DFT results

| compound | symmetry | theory | calculated excess of the least direct gap over the band gap by G0W0, before the exciton [eV] |
|---|---|---|---|
| CaSeO4 | I41/a | G0W0@r2SCAN | 0.03 |
| α-Al4SiC4 | - | G0W0@r2SCAN | 0.71 |